Sc-Ti-Zn compound ScTi3Zn4 (P4/mmm) | r²SCAN | 3d orbital population per Sc atom (occupied states) 2.3 | centre of gravity of the occupied Sc 3d states with respect to the Fermi energy -1.65 eV | 3d orbital population per Ti atom (occupied states) 3.2 | centre of gravity of the occupied Ti 3d states with respect to the Fermi energy -1.37 eV | 3d orbital population per Zn atom (occupied states) 9.9 | centre of gravity of the occupied Zn 3d states with respect to the Fermi energy -7.28 eV
Pd-Pt-Au-Zn compound PdPtAuZn (F-43m) | r²SCAN | 4d orbital population per Pd atom (occupied states) 9.5 | centre of gravity of the occupied Pd 4d states with respect to the Fermi energy -2.69 eV | 5d orbital population per Pt atom (occupied states) 9.3 | centre of gravity of the occupied Pt 5d states with respect to the Fermi energy -2.86 eV | 5d orbital population per Au atom (occupied states) 9.7 | centre of gravity of the occupied Au 5d states with respect to the Fermi energy -4.44 eV